DFT results

crystal	space group	functional	cell volume per atom [Å3/atom]
AlGa3TeSeS2	P1	MACE-MPA-0+D3(BJ) (machine-learned potential)	24.4